Hg7Mn3F20 [R-3m] / r2SCAN+U / density: 8.01 g/cm³ / energy above competing phases: 25 meV/atom / states at Fermi level: 0.04 per eV per atom
HfGe3O8 [Immm] / PBEsol / density: 7.094 g/cm³ / mean distance to the nearest neighbour: 1.911 Å / lattice constant a: 5.964 Å / lattice constant b: 6.345 Å / lattice constant c: 6.487 Å / mean distance from Ge to its 6 nearest neighbours: 1.921 Å
FeTiO3 [C2] / r2SCAN+U / density: 4.77 g/cm³ / energy above competing phases: 45 meV/atom [experiment: FeTiO3 (R-3): density = 4.72 g/cm³]
marcasite-type osmium diantimonide / r2SCAN+rVV10 / density: 11.19 g/cm³ / energy above competing phases: -64 meV/atom / cohesive energy: 4.79 eV/atom [experiment: density = 11.291 g/cm³ (loellingite)]